Simulation summary

Pb4Po3Te in Pm-3m by MS2 => cell volume (8 atoms) 277.4 Å³
Au7GeSi in P3m1 by DFT (PBE) => cell volume (9 atoms) 161.9 Å³
AlGa2 in Fd-3m by r2SCAN+D3(BJ) => cell volume (24 atoms) 424.3 Å³
AlBe2AsSe2 in Pmn21 by r2SCAN+rVV10 => cell volume (12 atoms) 227.5 Å³
Bi3In5 in R3m by PET-OMAD-S (machine-learned potential) => cell volume (hexagonal axes, 24 atoms) 691.0 Å³
YAlB2O6 in R-3 by DFT (r2SCAN) => cell volume (hexagonal axes, Z = 3) 292.2 Å³
RaB2C2 in I4/mcm by DFT (r2SCAN) => cell volume (20 atoms) 280.4 Å³, volume per atom 14.02 Å³
Ti5O in C2/m by DFT (r2SCAN) => cell volume (24 atoms) 356.2 Å³, volume per atom 14.84 Å³
Np3PbRb4O12 in Im-3m by r2SCAN+U => cell volume 664.4 Å³, number of formula units Z 2
CaFe3C4O12 in R3 by r2SCAN+U => cell volume (hexagonal axes, Z = 3) 636.6 Å³, volume per atom 10.61 Å³
monoclinic MoO2 in P21/c by DFT (PBEsol) => cell volume 130.1 Å³, number of formula units Z 4
GaIn2AsSb2 in P-4m2 by DFT (PBEsol) => cell volume (Z = 2) 364.7 Å³